{"formula": "U2Co3Ge", "sg": "P63/mmc, No. 194", "xc": "r²SCAN", "volume of the conventional unit cell (12 atoms) [Å³]": 174.6, "volume per atom [Å³]": 14.55}
{"formula": "Mg2(NO3)(OH)3", "sg": "P21, No. 4", "xc": "r²SCAN+rVV10", "cell volume V (24 atoms) [Å³]": 231.8}
{"formula": "LaCo8Si5", "sg": "I4/mcm", "xc": "r²SCAN", "cell volume [Å³]": 698.9, "number of atoms in the cell": 56}
{"formula": "Mg2Zn2Se3Te", "sg": "C2, No. 5", "xc": "PET-OMAD-S (machine-learned potential)", "conventional cell volume (16 atoms) [Å³]": 411.2, "volume per atom [Å³]": 25.70}
{"formula": "Na6Si2O7 (sodium pyrosilicate)", "sg": "C2/m, No. 12", "xc": "MACE-MPA-0 (machine-learned potential)", "conventional cell volume (Z = 6) [Å³]": 1331, "volume per atom [Å³]": 14.79}
{"formula": "CsPbI3 (cesium lead iodide)", "sg": "R-3c, No. 167", "xc": "PET-MAD-S 1.6 (machine-learned potential)", "unit cell volume (hexagonal axes, Z = 6) [Å³]": 1488}
{"formula": "Pd16Se7", "sg": "I-43m, No. 217", "xc": "HSE06", "unit cell volume (Z = 2) [Å³]": 786.1, "volume per atom [Å³]": 17.09}
{"formula": "K4Ag2SbBi", "sg": "Amm2, No. 38", "xc": "PBEsol", "unit cell volume (16 atoms) [Å³]": 542.6}
{"formula": "cubic gallium antimonide", "xc": "PET-MAD-S 1.6 (machine-learned potential)", "unit cell volume [Å³]": 231.3, "number of atoms in the cell": 8, "volume per atom [Å³]": 28.92}
{"formula": "TiSi4C5", "sg": "P3m1, No. 156", "xc": "r²SCAN", "volume of the conventional unit cell [Å³]": 108.8, "number of formula units Z": 1}
{"formula": "Sr2TiGaN", "sg": "P4/mmm", "xc": "PBEsol", "volume of the unit cell [Å³]": 113.5, "number of atoms in the cell": 5, "volume per atom [Å³]": 22.71}
{"formula": "wurtzite AlN", "sg": "P63mc", "xc": "PBE", "unit cell volume [Å³]": 42.57, "number of atoms in the cell": 4, "volume per atom [Å³]": 10.64}